Computed values

r2SCAN+rVV10 gives CCu2Se3 (P2, No. 3) a total magnetization per formula unit of 0.00 Bohr magnetons.

r2SCAN gives YMnCo2B2 (P6/mmm) (remark: the magnetic order is undecided) a total magnetization per formula unit of 0.98 Bohr magnetons.

rev-vdW-DF2 gives cubic perovskite F3MgRb (Pm-3m, No. 221) a total magnetization per formula unit of 0.00 Bohr magnetons.

PBEsol predicts that BFe (Cmcm, No. 63) has a total magnetization per formula unit of 1.12 Bohr magnetons.

r2SCAN gives IrNi8 (I4/mmm, No. 139) a total magnetization per formula unit of 7.21 Bohr magnetons.

r2SCAN gives Ag7Mg (Fm-3m, No. 225) a total magnetization per formula unit of 0.00 Bohr magnetons.

r2SCAN+U predicts that alluaudite-like Co3H2NaO12P3 has a total magnetization per formula unit of 0.00 Bohr magnetons.

r2SCAN predicts that Fe48Sn15Ti (Fmm2, No. 42) has a total magnetization per formula unit of 125.77 Bohr magnetons.

PBEsol gives Co8S8Ti (Fm-3m, No. 225) a total magnetization per formula unit of 0.00 Bohr magnetons.

HSE06 predicts that chrysoberyl (Al2BeO4) has a total magnetization per formula unit of 0.00 Bohr magnetons.

PBE predicts that ClH4N (P4/nmm, No. 129) has a total magnetization per formula unit of 0.00 Bohr magnetons.

r2SCAN+rVV10 predicts that marcasite-type FeSe2 (Pnnm, No. 58) has a total magnetization per formula unit of 0.00 Bohr magnetons.

PBE+D3(BJ) predicts that Mo2S8TiV (P-6m2, No. 187) (remark: another spin order may be lower) has a total magnetization per formula unit of 0.81 Bohr magnetons.

r2SCAN gives Ga3Mn5 (Cmmm, No. 65) a total magnetization per formula unit of 0.00 Bohr magnetons.

PBEsol+SOC gives Al2Co3V (P4/mmm, No. 123) (remark: other calculations of this phase find no net moment) a total magnetization per formula unit of 2.13 Bohr magnetons.

PBE+U predicts that B2FFeO4 (P1, No. 1) (remark: another spin order may be lower) has a total magnetization per formula unit of 1.66 Bohr magnetons.